tetragonal ordered Mg<sub>0.5</sub>Zn<sub>0.5</sub>Se (space group P-4m2, No. 115), electrons by r²SCAN + spin-orbit coupling -> peak τ-scaled power factor σS²/τ at room temperature 1.7 ×10¹⁰ W/(m K² s), peak τ-scaled power factor σS²/τ at 600 K 4.6 ×10¹⁰ W/(m K² s), peak τ-scaled power factor σS²/τ at 900 K 8.2 ×10¹⁰ W/(m K² s)
CdO (space group P63mc), electrons by r²SCAN + spin-orbit coupling (remark: The undoped crystal's own electrons and holes change the coefficient by 10 μV/K or more up to 10¹⁸ per cm³ at 300 K, up to 10¹⁹ at 600 K and up to 10¹⁹ at 900 K, and the second set's often at heavier doping and lower temperature too. Those values hang on the gap, and on giving electrons and holes the same relaxation time. r2SCAN usually makes a gap too narrow) -> peak τ-scaled power factor σS²/τ at 900 K 6.1 ×10¹⁰ W/(m K² s)
orthorhombic thallium formate (space group Pnna, No. 52), electrons by HSE06 + spin-orbit coupling -> maximum power factor per unit relaxation time (PF/τ) for Seebeck magnitudes ≥ 100 μV/K at room temperature 4.3 ×10¹⁰ W/(m K² s)
rhombohedral Mg<sub>3</sub>Ga<sub>2</sub>S<sub>6</sub> (space group R3, No. 146), electrons by HSE06 + spin-orbit coupling -> peak τ-scaled power factor σS²/τ at room temperature 2.3 ×10¹⁰ W/(m K² s), peak τ-scaled power factor σS²/τ at 600 K 6.2 ×10¹⁰ W/(m K² s), peak τ-scaled power factor σS²/τ at 900 K 11 ×10¹⁰ W/(m K² s)
NbO(AsO4) (space group P4/n), holes by r²SCAN + spin-orbit coupling -> peak τ-scaled power factor σS²/τ at room temperature 27 ×10¹⁰ W/(m K² s), peak τ-scaled power factor σS²/τ at 600 K 44 ×10¹⁰ W/(m K² s), peak τ-scaled power factor σS²/τ at 900 K 51 ×10¹⁰ W/(m K² s)
monoclinic Ag<sub>4</sub>P<sub>2</sub>S<sub>7</sub> (space group C2/c, No. 15), electrons by HSE06 + spin-orbit coupling -> peak τ-scaled power factor σS²/τ at room temperature 7.4 ×10¹⁰ W/(m K² s), peak τ-scaled power factor σS²/τ at 600 K 16 ×10¹⁰ W/(m K² s)
orthorhombic K(NH<sub>3</sub>)<sub>2</sub>NH<sub>2</sub> (space group C222<sub>1</sub>, No. 20), holes by r²SCAN + spin-orbit coupling (remark: The holes are so heavy that they may hop rather than move in bands, which the calculation assumes) -> peak τ-scaled power factor σS²/τ at room temperature 14 ×10¹⁰ W/(m K² s), peak τ-scaled power factor σS²/τ at 600 K 15 ×10¹⁰ W/(m K² s), peak τ-scaled power factor σS²/τ at 900 K 14 ×10¹⁰ W/(m K² s)
monoclinic GaSi<sub>3</sub>C<sub>3</sub>N (space group Pm, No. 6), electrons by HSE06 + spin-orbit coupling -> maximum power factor per unit relaxation time (PF/τ) for Seebeck magnitudes ≥ 100 μV/K at room temperature 5.2 ×10¹⁰ W/(m K² s), maximum power factor per unit relaxation time (PF/τ) for Seebeck magnitudes ≥ 100 μV/K at 600 K 15 ×10¹⁰ W/(m K² s), maximum power factor per unit relaxation time (PF/τ) for Seebeck magnitudes ≥ 100 μV/K at 900 K 46 ×10¹⁰ W/(m K² s)
rhombohedral CaBi<sub>2</sub>ZrO<sub>6</sub> (space group R3, No. 146), holes by r²SCAN + spin-orbit coupling (remark: The holes are so heavy that they may hop rather than move in bands, which the calculation assumes) -> peak τ-scaled power factor σS²/τ at room temperature 9.4 ×10¹⁰ W/(m K² s), peak τ-scaled power factor σS²/τ at 600 K 8.3 ×10¹⁰ W/(m K² s), peak τ-scaled power factor σS²/τ at 900 K 8.7 ×10¹⁰ W/(m K² s)
Ca5As3F (space group I4/mcm), electrons by HSE06 + spin-orbit coupling -> peak τ-scaled power factor σS²/τ at room temperature 11 ×10¹⁰ W/(m K² s), peak τ-scaled power factor σS²/τ at 600 K 30 ×10¹⁰ W/(m K² s), peak τ-scaled power factor σS²/τ at 900 K 45 ×10¹⁰ W/(m K² s)
Mo3Se4S2 (space group P3m1), holes by r²SCAN + spin-orbit coupling (remark: The undoped crystal's own electrons and holes change the coefficient by 10 μV/K or more up to 10¹⁸ per cm³ at 600 K and up to 10¹⁹ at 900 K, and the second set's often at heavier doping and lower temperature too. Those values, of which some even have their sign reversed, hang on the gap, and on giving electrons and holes the same relaxation time. r2SCAN usually makes a gap too narrow. HSE06 gives these bands a gap of 0.83 eV) -> maximum power factor per unit relaxation time (PF/τ) for Seebeck magnitudes ≥ 100 μV/K at room temperature 6.1 ×10¹⁰ W/(m K² s)
orthorhombic MoP<sub>2</sub>O<sub>8</sub> (space group P2<sub>1</sub>2<sub>1</sub>2, No. 18), electrons by HSE06 + spin-orbit coupling (remark: The electrons are so heavy that they may hop rather than move in bands, which the calculation assumes) -> peak τ-scaled power factor σS²/τ at room temperature 9.8 ×10¹⁰ W/(m K² s), peak τ-scaled power factor σS²/τ at 600 K 9.8 ×10¹⁰ W/(m K² s), peak τ-scaled power factor σS²/τ at 900 K 8.4 ×10¹⁰ W/(m K² s)
tetragonal Cu<sub>4</sub>TiTe<sub>4</sub> (space group I-42m, No. 121), holes by HSE06 + spin-orbit coupling -> peak τ-scaled power factor σS²/τ at room temperature 12 ×10¹⁰ W/(m K² s), peak τ-scaled power factor σS²/τ at 600 K 30 ×10¹⁰ W/(m K² s), peak τ-scaled power factor σS²/τ at 900 K 44 ×10¹⁰ W/(m K² s)
orthorhombic HgZn<sub>2</sub>S<sub>3</sub> (space group Fdd2, No. 43), holes by r²SCAN + spin-orbit coupling -> peak τ-scaled power factor σS²/τ at room temperature 15 ×10¹⁰ W/(m K² s), peak τ-scaled power factor σS²/τ at 600 K 37 ×10¹⁰ W/(m K² s), peak τ-scaled power factor σS²/τ at 900 K 57 ×10¹⁰ W/(m K² s)
monoclinic Cu<sub>2</sub>HfSeS<sub>2</sub> (space group C2/m, No. 12), electrons by HSE06 + spin-orbit coupling -> peak τ-scaled power factor σS²/τ at room temperature 6.7 ×10¹⁰ W/(m K² s), peak τ-scaled power factor σS²/τ at 600 K 17 ×10¹⁰ W/(m K² s), peak τ-scaled power factor σS²/τ at 900 K 25 ×10¹⁰ W/(m K² s)
InAlP2 (space group I-42d), holes by HSE06 + spin-orbit coupling -> maximum power factor per unit relaxation time (PF/τ) for Seebeck magnitudes ≥ 100 μV/K at room temperature 17 ×10¹⁰ W/(m K² s)